Calculated properties

Na₂MgSn (space group P6₃/mmc, No. 194); r2SCAN; ρ_calc 2.85 g/cm^3; E_hull (compound itself excluded from the hull) -39 meV/atom; cohesive energy 2.07 eV atom⁻¹
Sc2ZrN (space group P63/mmc); r2SCAN; ρ_calc 4.55 g/cm^3; cohesive energy 5.66 eV atom⁻¹; density of states at the Fermi level 0.665 per eV per atom
Pt₄TlAs₄P₂ (space group Cc, No. 9); r2SCAN; ρ_calc 10.85 g/cm^3; E_hull (compound itself excluded from the hull) 35 meV/atom; cohesive energy 4.45 eV atom⁻¹; density of states at the Fermi level 0.30 per eV per atom
Ba5SrPtHg2 (space group I4mm); r2SCAN; ρ_calc 5.72 g/cm^3; E_hull (compound itself excluded from the hull) 20 meV/atom; cohesive energy 2.58 eV atom⁻¹; density of states at the Fermi level 0.64 per eV per atom
Ba₂EuAsO₆ (space group Fm3̄m, No. 225); r2SCAN; ρ_calc 7.01 g/cm^3; E_hull (compound itself excluded from the hull) 68 meV/atom; cohesive energy 5.26 eV atom⁻¹
hexagonal close-packed La; PBEsol; ρ_calc 6.679 g/cm^3; mean distance to the closest neighbouring atom 3.652 Å; cell length a 3.652 Å; c-axis lattice parameter 5.978 Å; La-site bond length averaged over the 12 nearest neighbours 3.655 Å; vs expt.: La (α, P63/mmc): density = 6.17 g/cm³ (300 K)
TaTiC (space group P3m1); r2SCAN; ρ_calc 9.940 g/cm^3; mean distance to the closest neighbouring atom 2.152 Å; cell length a 3.075 Å; c-axis lattice parameter 4.912 Å; Ti-site bond length averaged over the 3 nearest neighbours 2.140 Å
BaCoTi₂O₆ (space group Pmmm, No. 47); r2SCAN+U; ρ_calc 5.14 g/cm^3; E_hull (compound itself excluded from the hull) 138 meV/atom
BaCuGe (space group P6₃/mmc, No. 194); r2SCAN; ρ_calc 5.83 g/cm^3; E_hull (compound itself excluded from the hull) 70 meV/atom; cohesive energy 3.68 eV atom⁻¹; density of states at the Fermi level 0.69 per eV per atom
LaGdRhTe₃ (space group Cmcm, No. 63); r2SCAN; ρ_calc 7.63 g/cm^3; E_hull (compound itself excluded from the hull) 107 meV/atom; cohesive energy 4.74 eV atom⁻¹; density of states at the Fermi level 0.56 per eV per atom
HfTi₂N₃Cl₃ (space group Aea2, No. 41); r2SCAN+rVV10; ρ_calc 4.19 g/cm^3; E_hull (compound itself excluded from the hull) 28 meV/atom; cohesive energy 5.83 eV atom⁻¹
Li₅Ca₉(BO₃)₇F₂ (space group P1, No. 1); r2SCAN; ρ_calc 2.76 g/cm^3; E_hull (compound itself excluded from the hull) 5 meV/atom; cohesive energy 6.02 eV atom⁻¹
NaSrBrCl₂ (space group P6₃mc, No. 186); r2SCAN; ρ_calc 2.82 g/cm^3; cohesive energy 3.73 eV atom⁻¹
Pd₄Ga₃Si (space group R3, No. 146); r2SCAN+rVV10; ρ_calc 9.55 g/cm^3; E_hull (compound itself excluded from the hull) 6 meV/atom; cohesive energy 4.58 eV atom⁻¹; density of states at the Fermi level 0.19 per eV per atom
Zr₂AsTe₂ (space group P3̄m1, No. 164); r2SCAN+rVV10; ρ_calc 6.40 g/cm^3; E_hull (compound itself excluded from the hull) 6 meV/atom; cohesive energy 5.19 eV atom⁻¹; density of states at the Fermi level 0.33 per eV per atom
perovskite ThTaN₃; r2SCAN+rVV10; ρ_calc 11.49 g/cm^3; E_hull (compound itself excluded from the hull) 227 meV/atom; cohesive energy 7.37 eV atom⁻¹